Simulation summary

DFT (r2SCAN) run on LiAcSi (P63/mmc) finished: ΔE_hull = 0.0 meV per atom, crystal binding energy relative to isolated atoms = 3.81 eV atom⁻¹, density of states at the Fermi level = 0.09 per eV per atom, bare Sommerfeld coefficient = 0.60 mJ/(mol K²), volumetric mass density = 5.63 g/cm³, formation energy per atom including spin-orbit coupling = -0.557 eV atom⁻¹
DFT (r2SCAN) run on Au14 Mn1 Sb1 (Amm2, orthorhombic) finished: ΔE_hull = 58 meV per atom, crystal binding energy relative to isolated atoms = 3.37 eV atom⁻¹, density of states at the Fermi level = 0.29 per eV per atom, bare Sommerfeld coefficient = 11.0 mJ/(mol K²), volumetric mass density = 17.06 g/cm³, formation energy per atom including spin-orbit coupling = -0.008 eV atom⁻¹
DFT (r2SCAN) run on Ca2 Mg1 Sc1 Se4 (P2/m, monoclinic) finished: ΔE_hull = 59 meV per atom, crystal binding energy relative to isolated atoms = 4.43 eV atom⁻¹, density of states at the Fermi level = 0.34 per eV per atom, bare Sommerfeld coefficient = 6.40 mJ/(mol K²), volumetric mass density = 4.20 g/cm³
r2SCAN, harmonic run on BaS8 (C2), element: Ba finished: ratio of upper to lower edge energy of the lowest-energy phonon gap with the r2SCAN meta-GGA (taken as 1 if gapless) = 1.17, r2SCAN zero-point vibrational energy = 38.4 meV per atom, r2SCAN vibrational entropy at 298 K = 311.4 J/(mol K), barium phonon band centre ω_av (r2SCAN) = 74 cm-1, average force constant of the Ba atoms from the r2SCAN meta-GGA = 57 N/m
DFT (r2SCAN) run on Cl1 Eu1 O3 Se1 (Pnma, orthorhombic) finished: heat capacity C_v at 50 K = 39.0 J/(mol K), heat capacity C_v at 100 K = 73.8 J/(mol K), heat capacity C_v at 200 K = 106.2 J/(mol K), heat capacity C_v at 298 K = 122.4 J/(mol K), heat capacity C_v at 600 K = 141.0 J/(mol K), heat capacity C_v at 1000 K = 146.4 J/(mol K)
DFT (r2SCAN) run on Sc2MgHf2 (P-3m1) finished: ΔE_hull = 32 meV per atom, crystal binding energy relative to isolated atoms = 4.49 eV atom⁻¹, density of states at the Fermi level = 0.65 per eV per atom, bare Sommerfeld coefficient = 7.65 mJ/(mol K²), volumetric mass density = 6.67 g/cm³, formation energy per atom including spin-orbit coupling = 0.010 eV atom⁻¹
DFT (r2SCAN) run on As3 Ga4 In1 P2 (I-4m2, tetragonal) finished: lowest zone-center optical phonon frequency (negative if imaginary) = 60.58 cm-1, α_V/3 (300 K) = 5.297 ×10⁻⁶ K⁻¹, heat-capacity-weighted average of the mode Grüneisen parameters at 300 K = 0.712, C_p(300 K) = 228.6 J/(mol K), entropy at 298.15 K = 314.2 J/(mol K)
DFT (r2SCAN) run on Al2 Sn3 Sr3 (Cmcm, orthorhombic) finished: ΔE_hull = 43 meV per atom, crystal binding energy relative to isolated atoms = 3.35 eV atom⁻¹, density of states at the Fermi level = 0.19 per eV per atom, bare Sommerfeld coefficient = 3.60 mJ/(mol K²), volumetric mass density = 4.70 g/cm³, formation energy per atom including spin-orbit coupling = -0.554 eV atom⁻¹